According to r²SCAN, Zr$_{2}$Rh$_{2}$Ga (No. 71) has a per-atom electron population of the occupied Zr(4d) states of 2.9, a centroid of the occupied Zr 4d PDOS (E$_{F}$ = 0) of -2.42 eV, a per-atom electron population of the occupied Rh(4d) states of 8.3, a centroid of the occupied Rh 4d PDOS (E$_{F}$ = 0) of -3.06 eV, a per-atom electron population of the occupied Ga(4s) states of 1.2 and a centroid of the occupied Ga 4s PDOS (E$_{F}$ = 0) of -7.19 eV. According to HSE06, post-perovskite CaPtO$_{3}$ has a computed E$_{g}$ of 3.11 eV. According to r2SCAN with HSE06 band edges, the O self-interstitial (O$_{i}$) in Li$_{5}$ReO$_{6}$ (No. 12) (growth conditions most conducive to defect formation) has a ΔE$_{f}$(q = +3) with the Fermi energy at the VBM of -0.37 eV, a ΔE$_{f}$(q = +2) with the Fermi energy at the VBM of 0.25 eV, a ΔE$_{f}$(q = +1) with the Fermi energy at the VBM of 1.07 eV, a ΔE$_{f}$(q = 0) with the Fermi energy at the VBM of 3.30 eV and a ΔE$_{f}$(q = -2) with the Fermi energy at the VBM of 11.25 eV. At the r2SCAN + spin-orbit coupling level, conduction-band electrons in Ca$_{4}$Mg[B$_{4}$O$_{6}$(OH)$_{6}$](CO$_{3}$)$_{2}$ (No. 12) shows a thermoelectric power at 600 K and a carrier density of 1e+18 cm⁻³ of -650 μV K⁻¹, a thermoelectric power at 600 K and a carrier density of 1e+19 cm⁻³ of -452 μV K⁻¹, a thermoelectric power at 600 K and a carrier density of 1e+20 cm⁻³ of -255 μV K⁻¹ and a thermoelectric power at 600 K and a carrier density of 1e+21 cm⁻³ of -65 μV K⁻¹.